crystal & symmetry & functional & result \\
\hline
InWRh$_2$ & P4/mmm & r²SCAN & interband imaginary permittivity ε″ at 3 eV 17; interband imaginary permittivity ε″ at 5 eV 12 \\
GaIr$_2$Mg & P4/mmm & r²SCAN & interband imaginary permittivity ε″ at 0.5 eV 26; interband imaginary permittivity ε″ at 0.75 eV 15; interband imaginary permittivity ε″ at 1 eV 6.9; interband imaginary permittivity ε″ at 1.25 eV 5.3; interband imaginary permittivity ε″ at 1.5 eV 6.2; interband imaginary permittivity ε″ at 2 eV 13 \\
AgTlO$_2$ & R$\bar{3}$m & r²SCAN & interband imaginary permittivity ε″ at 0.5 eV 0.28; interband imaginary permittivity ε″ at 0.75 eV 0.45; interband imaginary permittivity ε″ at 1 eV 0.46; interband imaginary permittivity ε″ at 1.25 eV 0.37; interband imaginary permittivity ε″ at 1.5 eV 0.33; interband imaginary permittivity ε″ at 2 eV 0.99 \\
ZnLa$_3$O & Imma & r2SCAN+rVV10 & interband imaginary permittivity ε″ at 0.5 eV 61; interband imaginary permittivity ε″ at 0.75 eV 43; interband imaginary permittivity ε″ at 1 eV 37; interband imaginary permittivity ε″ at 1.25 eV 31; interband imaginary permittivity ε″ at 1.5 eV 27; interband imaginary permittivity ε″ at 2 eV 22 \\
MgAg2Zn & I-4m2 & r²SCAN & interband imaginary permittivity ε″ at 3 eV 5.9; interband imaginary permittivity ε″ at 5 eV 2.5 \\
Ni$_5$HfSb & P4/mmm & r²SCAN & interband imaginary permittivity ε″ at 0.5 eV 40; interband imaginary permittivity ε″ at 0.75 eV 64; interband imaginary permittivity ε″ at 1 eV 42; interband imaginary permittivity ε″ at 1.25 eV 34; interband imaginary permittivity ε″ at 1.5 eV 40; interband imaginary permittivity ε″ at 2 eV 37 \\
Zn$_5$Au$_4$La$_2$ & Fmmm & r²SCAN & interband imaginary permittivity ε″ at 3 eV 10; interband imaginary permittivity ε″ at 5 eV 6.4 \\
Ru$_5$VHf$_2$B$_2$ & P4/mbm & r²SCAN & interband imaginary permittivity ε″ at 3 eV 27; interband imaginary permittivity ε″ at 5 eV 13 \\
PtMo$_5$Ta$_6$ & Immm & r²SCAN & interband imaginary permittivity ε″ at 0.5 eV 114; interband imaginary permittivity ε″ at 0.75 eV 60; interband imaginary permittivity ε″ at 1 eV 40; interband imaginary permittivity ε″ at 1.25 eV 38; interband imaginary permittivity ε″ at 1.5 eV 37; interband imaginary permittivity ε″ at 2 eV 31 \\
MgZr2Ni9 & P4/mmm & r²SCAN & interband imaginary permittivity ε″ at 3 eV 19; interband imaginary permittivity ε″ at 5 eV 7.2 \\
antiperovskite InSc$_3$N & Pm$\bar{3}$m & r²SCAN & interband imaginary permittivity ε″ at 3 eV 13; interband imaginary permittivity ε″ at 5 eV 6.6 \\
Al$_3$AgY$_2$ & Fmmm & r²SCAN & interband imaginary permittivity ε″ at 3 eV 13; interband imaginary permittivity ε″ at 5 eV 7.2 \\
ScMg$_4$S$_5$ & I4/mmm & r²SCAN & interband imaginary permittivity ε″ at 3 eV 0.96; interband imaginary permittivity ε″ at 5 eV 3.8 \\
Rh2Ir3Pt2 & Cmmm & r²SCAN & interband imaginary permittivity ε″ at 3 eV 15; interband imaginary permittivity ε″ at 5 eV 5.3 \\
Y$_5$SiBi$_4$ & I4/m & r2SCAN+rVV10 & interband imaginary permittivity ε″ at 3 eV 11; interband imaginary permittivity ε″ at 5 eV 9.2 \\
ZrMg & P4/nmm & r²SCAN & interband imaginary permittivity ε″ at 3 eV 16; interband imaginary permittivity ε″ at 5 eV 4.8 \\